{"formula": "rhombohedral aluminium carbide", "sg": "R3̄m, #166", "case": "biaxially strained by -1.6% in the (0001) plane", "xc": "PET-OMat-S (machine-learned potential)", "lowest optical phonon at the zone centre (negative if imaginary) [cm⁻¹]": 159.1, "mean lattice thermal conductivity at 300 K [W/(m K)]": 27.74, "lattice thermal conductivity across the c axis at 300 K [W/(m K)]": 30.67, "lattice thermal conductivity along the c axis at 300 K [W/(m K)]": 21.87, "mean lattice thermal conductivity at 300 K with a single isotope of each element [W/(m K)]": 27.81}
{"formula": "ordered Li₄Sn₀.₅Si₀.₅", "sg": "P4/m, #83", "xc": "r2SCAN", "volume [Å³ per atom]": 16.8}
{"formula": "graphite (C)", "sg": "P63/mmc", "case": "sheet, 1 layer", "xc": "rev-vdW-DF2", "cleavage energy [J/m²]": 0.36}
{"formula": "LuSeF", "sg": "Pnma, #62", "xc": "r2SCAN", "bulk modulus [GPa]": 85}